Calculated properties

| Crystal | Space group | Method | Result |
|---|---|---|---|
| Al2ZnGeN4 | Pmn2_1, No. 31 | HSE06 | computed minimum direct band gap 4.44 eV; crystallographic density D_x 4.74 g/cm3; E_compound − E_competing phases -2 meV per atom |
| ZnIn2Po4 | I-4 | HSE06 | computed minimum direct band gap 0.60 eV; computed band gap including spin-orbit coupling 0.00 eV |
| Ba4Zr(PO4)4 | R-3m | HSE06 | computed minimum direct band gap 4.98 eV |
| tetragonal CsN3 | I4/mcm | HSE06 | computed minimum direct band gap 5.49 eV |
| Sn2Sr3O7 | Cmcm, No. 63 | HSE06 | computed minimum direct band gap 4.26 eV; computed band gap including spin-orbit coupling 4.14 eV; crystallographic density D_x 5.99 g/cm3; E_compound − E_competing phases 2 meV per atom |
| Al2La2SrO7 | Cmmm, No. 65 | HSE06 | computed minimum direct band gap 4.68 eV |
| Ca2Co2O5 | P2/c | HSE06 | computed minimum direct band gap 2.42 eV |
| Hf2ScRbSe6 | P-31m, No. 162 | r2SCAN | computed minimum direct band gap 2.02 eV |
| NiLi2O3 | C2/m, No. 12 | HSE06 | computed minimum direct band gap 3.17 eV; computed band gap including spin-orbit coupling 2.88 eV |
| RaSe2 | C2/c, No. 15 | HSE06 | computed minimum direct band gap 1.80 eV; computed band gap including spin-orbit coupling 1.69 eV; computed direct gap E_g,dir with spin-orbit coupling included 1.73 eV |
| Na2Si2O5·10H2O | C2, No. 5 | HSE06 | computed minimum direct band gap 6.44 eV |
| NiPtF6 | P-31c | r2SCAN+U | computed minimum direct band gap 2.75 eV; computed band gap including spin-orbit coupling 2.44 eV |